r²SCAN run on α-silver gallium oxide, at T = 300 K finished: κ_lat = 23 W/m·K, κL (isotopically pure) = 24 W/m·K, lattice thermal conductivity at a grain size of 100 nm = 15 W/m·K, phonon thermal diffusivity Dph = 8.4 mm²/s, volumetric specific heat at constant volume = 2.75 MJ/(m³ K), heat-capacity-weighted relative anharmonic linewidth (% of phonon frequency) = 1.5